Calculations on cubic Co2GaGe (Fm-3m) (+4.5% biaxial strain in the (001) plane, other dimensions held) with DFT-PBEsol yield an average DOS within approximately ±0.2 eV of the Fermi level of 0.455 states/eV per atom, an average Fermi velocity of 4.362 10⁵ m/s, a spin polarization near E_F of 26.87 %, a largest single-site spin moment (m_max) of 0.678 Bohr magnetons, an E_strained − E_unstrained of 54.33 meV per atom and a mean biaxial stress (tension positive) of 14.86 GPa. Calculations on tetragonal Ti2MoPd (P4/mmm) with LAK yield an average DOS within approximately ±0.2 eV of the Fermi level of 0.669 states/eV per atom and an average Fermi velocity of 3.545 10⁵ m/s. With r2SCAN+SOC, we obtain for tetragonal TiMo8 (I4/mmm) an average DOS within approximately ±0.2 eV of the Fermi level of 0.492 states/eV per atom. Calculations on PdS2 (Pnnm) with DFT (r2SCAN) yield an average DOS within approximately ±0.2 eV of the Fermi level of 0.501 states/eV per atom. With hybrid DFT (HSE06), we obtain for Sc3Au2Rh (P4/mmm) an average DOS within approximately ±0.2 eV of the Fermi level of 0.478 states/eV per atom. Calculations on the (110) surface plane of orthorhombic ordered W0.75Mo0.25N (Pmn2_1) (8.1 Å film) with HISS yield an average DOS within approximately ±0.2 eV of the Fermi level of 0.344 states/eV per atom. With vdW-DF-cx, we obtain for cubic PtAg7 (Fm-3m) an average DOS within approximately ±0.2 eV of the Fermi level of 0.231 states/eV per atom. With DFT (LDA), we obtain for Ti2PdNi3Al2 (P-4m2) (+4.5% shear strain between [001] and [100]) an average DOS within approximately ±0.2 eV of the Fermi level of 0.783 states/eV per atom. Calculations on tetragonal TaNb2Mo5 (I4/mmm) (-1.5% biaxial strain in the (001) plane, other dimensions held) with rev-vdW-DF2 yield an average DOS within approximately ±0.2 eV of the Fermi level of 0.530 states/eV per atom, an E_strained − E_unstrained of 13.32 meV per atom and a mean biaxial stress (tension positive) of -8.930 GPa. Calculations on trigonal Zr2C (P-31m) with rSCAN yield an average DOS within approximately ±0.2 eV of the Fermi level of 0.962 states/eV per atom. Calculations on orthorhombic HfGe2 (Fddd) with LDA (VWN) yield an average DOS within approximately ±0.2 eV of the Fermi level of 0.336 states/eV per atom. With hybrid DFT (HSE06), we obtain for CdGaAsTe (R3m) an average DOS within approximately ±0.2 eV of the Fermi level of 0.015 states/eV per atom. Calculations on Mo2Cr2C3 (C2/m) (on the lattice of Ti2Cr2C3) with DFT (r2SCAN) yield an average DOS within approximately ±0.2 eV of the Fermi level of 0.639 states/eV per atom. With DFT-PBEsol, we obtain for MgHg2SSe2 (Immm) an average DOS within approximately ±0.2 eV of the Fermi level of 0.308 states/eV per atom. Calculations on trigonal Li3Te2 (P-3m1) with hybrid DFT (HSE06) yield an average DOS within approximately ±0.2 eV of the Fermi level of 0.485 states/eV per atom. Calculations on tetragonal HfZrCu (P4/mmm) (on the lattice of HfTiCu) with DFT (LDA) yield an average DOS within approximately ±0.2 eV of the Fermi level of 0.509 states/eV per atom. Calculations on In2Zr2Se3S3 (Pm) (+2% biaxial strain in the (001) plane) with DFT (LDA) yield an average DOS within approximately ±0.2 eV of the Fermi level of 0.627 states/eV per atom. Calculations on V6CuCo (Pm-3) with DFT (r2SCAN) (remark: doubtful: the average over energy may be far from the value at the Fermi level itself, and can even change the other way) yield an average DOS within approximately ±0.2 eV of the Fermi level of 1.009 states/eV per atom. With vdW-DF-cx, we obtain for tetragonal Hf4MoIr3 (I4/mmm) an average DOS within approximately ±0.2 eV of the Fermi level of 0.387 states/eV per atom. Calculations on the (100) surface of Pt4Cu5 (I4/mmm) (15.8 Å film) with DFT-PBEsol yield an average DOS within approximately ±0.2 eV of the Fermi level of 0.800 states/eV per atom. With TM, we obtain for B19 WIr (Pmma) an average DOS within approximately ±0.2 eV of the Fermi level of 0.611 states/eV per atom and an average Fermi velocity of 5.790 10⁵ m/s. With HISS+SOC, we obtain for a (100) thin film of Y2IrSi2 (about 13 Å thick (on the ordered crystal's own axes)) an average DOS within approximately ±0.2 eV of the Fermi level of 0.417 states/eV per atom. Calculations on tetragonal CrCo2Ge (P4/mmm) (at 6 GPa) with DFT-PBEsol yield an average DOS within approximately ±0.2 eV of the Fermi level of 0.485 states/eV per atom, an average Fermi velocity of 2.486 10⁵ m/s, a spin polarization near E_F of 86.51 % and a largest single-site spin moment (m_max) of 2.050 Bohr magnetons. With DFT-PBEsol, we obtain for orthorhombic ordered Hf0.5Ti0.5Si (Pmn2_1) an average DOS within approximately ±0.2 eV of the Fermi level of 0.271 states/eV per atom. Calculations on orthorhombic Mo5RuAgAl (Pmm2) with hybrid DFT (HSE06) yield an average DOS within approximately ±0.2 eV of the Fermi level of 0.425 states/eV per atom. Calculations on NbRh2Al3 (P4/mmm) (+2% biaxial strain in the (001) plane) with r2SCAN+rVV10 yield an average DOS within approximately ±0.2 eV of the Fermi level of 0.393 states/eV per atom, an E_strained − E_unstrained of 10.05 meV per atom and a mean biaxial stress (tension positive) of 5.674 GPa. Calculations on cubic NaCu2 (Fd-3m) with r2SCAN+SOC yield an average DOS within approximately ±0.2 eV of the Fermi level of 0.263 states/eV per atom. With DFT-PBEsol, we obtain for orthorhombic Ti3Cu5 (Cmmm) an average DOS within approximately ±0.2 eV of the Fermi level of 1.178 states/eV per atom. Calculations on 4H hexagonal Ag (+2% biaxial strain in the (0001) plane) with DFT (LDA) yield an average DOS within approximately ±0.2 eV of the Fermi level of 0.268 states/eV per atom, an average Fermi velocity of 13.51 10⁵ m/s and a mean biaxial stress (tension positive) of 3.910 GPa. With optB88-vdW, we obtain for tetragonal YNb2Al4 (I4/mmm) an average DOS within approximately ±0.2 eV of the Fermi level of 0.551 states/eV per atom. With DFT-PBEsol, we obtain for a (110) thin film of ScAuAgGa (about 9 Å thick, with Zn for the outermost Ag) an average DOS within approximately ±0.2 eV of the Fermi level of 0.498 states/eV per atom. Calculations on tetragonal TiIn3 (I4/mmm) with DFT (LDA) yield an average DOS within approximately ±0.2 eV of the Fermi level of 0.489 states/eV per atom, an average Fermi velocity of 4.487 10⁵ m/s, a Voigt–Reuss–Hill shear modulus of 49.94 GPa, a modulus of elasticity (Hill average) of 126.8 GPa, an elastic constant C11 of 147.5 GPa and an elastic constant C12 of 85.08 GPa.